- NdRh2Si2 (I4/mmm), (001) face, terminated by a half layer of Nd over Si: r2SCAN tensile surface stress τ averaged over in-plane directions 0.9 N/m